monoclinic Co2Pt2NiAl in No. 12, (010) surface plane, 3.7 Å film by PBEsol+DMFT => electronic specific heat coefficient Cel/T 189.84 mJ/(mol K²)
tetragonal IrRu2 in No. 139 by PBEsol+DMFT => electronic specific heat coefficient Cel/T 7.536 mJ/(mol K²)
Ti4NiZn in P4/mmm, (110) surface, 6.3 Å film by PBEsol+DMFT => electronic specific heat coefficient Cel/T 43.500 mJ/(mol K²)
CoPtCu4Al in Pm by PBEsol+DMFT => electronic specific heat coefficient Cel/T 32.214 mJ/(mol K²)
gamma'-MoC in P63/mmc, at 12 GPa by PBEsol+DMFT => electronic specific heat coefficient Cel/T 1.468 mJ/(mol K²) [measured: MoC (phase not stated) at ambient pressure: Sommerfeld coefficient = 4.4 mJ/(mol K²) (nearly stoichiometric, composition closest to 1:1)]
Ni7Ag4 in C2/m, on the lattice of Pt7Ag4 by PBEsol+DMFT => electronic specific heat coefficient Cel/T 244.0 mJ/(mol K²)
L21 MgSnNi2 by PBEsol+DMFT => electronic specific heat coefficient Cel/T 5.192 mJ/(mol K²)
La3Fe2O3P2 in I4/mmm, +4.5% shear strain between [100] and [001] by PBEsol+DMFT => electronic specific heat coefficient Cel/T 14.23 mJ/(mol K²)
monoclinic Co3Pt3Cu in No. 8 by PBEsol+DMFT => electronic specific heat coefficient Cel/T 127.19 mJ/(mol K²)
monoclinic Co3Au3In2 in No. 6 by PBEsol+DMFT => electronic specific heat coefficient Cel/T 118.56 mJ/(mol K²)
cubic Mo3Zn in No. 223 by PBEsol+DMFT => electronic specific heat coefficient Cel/T 7.716 mJ/(mol K²)
monoclinic TaPdNiTe3 in No. 11 by PBEsol+DMFT => electronic specific heat coefficient Cel/T 6.450 mJ/(mol K²)
monoclinic Co3Cu5 in No. 10 by PBEsol+DMFT => electronic specific heat coefficient Cel/T 110.72 mJ/(mol K²)
PdNi3Ge2 in P4mm by PBEsol+DMFT => electronic specific heat coefficient Cel/T 2.766 mJ/(mol K²)
FeSbP in Pmn21, on the lattice of RuSbP by PBEsol+DMFT => electronic specific heat coefficient Cel/T 10.044 mJ/(mol K²)
cubic MgNi3B in No. 221 by PBEsol+DMFT => electronic specific heat coefficient Cel/T 13.000 mJ/(mol K²)